Calculated properties

When Ca2PbWO6 [C2/m] is calculated with HSEsol (remark: doubtful: the cell and its end members may not have kept one structure), the energy of mixing from Ca3WO6 and Pb3WO6 in the C2/m structure is 62.75 meV/atom.